Computed values

| compound | space group | theory | remark | result |
|---|---|---|---|---|
| YScZr2N4 | R-3m | DFT (r2SCAN) | - | net magnetic moment per formula unit 0.00 μB |
| Cs₂Rb₈Cr₁₁Te₁₆ | P1, #1 | DFT (r2SCAN) | - | total magnetic moment 4.00 μB per formula unit |
| Y₂Tc | I4/mcm, #140 | DFT (PBE) | - | total spin moment per formula unit 0.00 μB |
| GdPt₂Si₂ | P4/nmm, #129 | HSEsol | other calculations of this phase find no net moment | magnetic moment 7.20 μB/formula unit |
| ZnNiO2 | Pmmm | hybrid DFT (HSE06) | - | magnetic moment per formula unit 0.00 μB |
| LaMg₄Pd₂ | P4₂/mnm, #136 | DFT (r2SCAN) | - | net magnetic moment 0.00 μB per formula unit |
| Mg3In2B2 | P-6m2 | DFT (r2SCAN) | - | net magnetic moment 0.00 μB per formula unit |
| HfZnP | P3, #143 | r²SCAN+rVV10 | - | magnetic moment 0.00 μB per formula unit |
| RuNb₂O₇ | P2₁2₁2, #18 | r²SCAN+rVV10 | - | total spin moment per formula unit 0.00 μB |
| PtCo₈ | I4/mmm, #139 | DFT (LDA) | - | total spin moment 12.90 μB/formula unit |
| ZnBe₇O₈ | P3m1, #156 | DFT (r2SCAN) | - | net magnetic moment per formula unit 0.00 μB |
| Zn₃BN₃ | P6₃/m, #176 | DFT (r2SCAN) | - | total spin moment per formula unit 0.00 μB |